Simulation summary

crystal & symmetry & case & theory & remark & cleavage energy E$_{cl}$ [J m-2] \\
\hline
O1-CoO$_2$ & P-3m1, No. 164 & 2D sheet, number of layers: 1 & PBE+D3(BJ) & - & 0.3 \\
monoclinic MoTe$_2$ & - & 2D sheet, thickness of 2 layers & r²SCAN+D3(BJ) & - & 0.4 \\
tetragonal Ti$_2$CTe$_2$ & I4/mmm, No. 139 & 2D sheet, thickness of 3 layers & rVV10 & - & 0.5 \\
β-InSe & - & 2D sheet, thickness of 2 layers & PBE+D3(BJ) & - & 0.3 \\
CdCl2-type NiI$_2$ & - & 2D sheet, thickness of 2 layers & MACE-MPA-0+D3(BJ) (machine-learned potential) & not the ground state & 0.3 \\
orthorhombic MoVS$_4$ & Pmmn, No. 59 & 2D sheet, thickness of 2 layers & PBE+D3(BJ) & - & 0.6 \\
1T-SnSe$_2$ & P-3m1, No. 164 & 2D sheet, thickness of 3 layers & PBE+D3(BJ) & - & 0.4 \\
ZrGeTe4 & Cmc21 & sheet, 1 layer & PBE+D3(BJ) & - & 0.5 \\
rhombohedral Bi$_2$Te$_3$ & R-3m, No. 166 & 2D sheet, number of layers: 1 & r²SCAN+rVV10 & - & 0.3 \\
trigonal Cd$_2$AsI & P3m1, No. 156 & 2D sheet, thickness of 2 layers & PBE+D3(BJ) & - & 0.3 \\
monoclinic NbWS$_2$Se$_2$ & Cm, No. 8 & 2D sheet, thickness of 2 layers & PBE+D3(BJ) & - & 0.7 \\
monoclinic HfNbS$_4$ & P2/m, No. 10 & 2D sheet, thickness of 2 layers & PBE+D3(BJ) & - & 0.5 \\
WSSe & P3m1 & sheet, 4 layers & PET-OMat-S+D3(BJ) (machine-learned potential) & - & 0.6 \\
orthorhombic Sb$_2$Se$_3$ & Pnma, No. 62 & 2D sheet, number of layers: 1 & PET-OMAD-S+D3(BJ) (machine-learned potential) & - & 0.9 \\
monoclinic ordered Mg$_{0.5}$Cd$_{0.5}$Cl$_2$ & C2/m, No. 12 & 2D sheet, thickness of 2 layers & PBEsol+D3 & - & 0.3 \\
monoclinic BiSbTe$_3$ & P2/m, No. 10 & 2D sheet, thickness of 2 layers & PBE+D3 & doubtful & 0.3 \\
rhombohedral ordered In$_{0.5}$Ga$_{0.5}$S & R3m, No. 160 & 2D sheet, number of layers: 1 & PET-OMAD-S+D3(BJ) (machine-learned potential) & - & 0.5 \\
monoclinic Sb$_4$As$_3$Br$_3$ & C2/m, No. 12 & 2D sheet, thickness of 2 layers & PBE+D3(BJ) & - & 0.4 \\
rhombohedral WSTe & R3m, No. 160 & 2D sheet, thickness of 4 layers & MACE-MPA-0+D3(BJ) (machine-learned potential) & - & 0.7 \\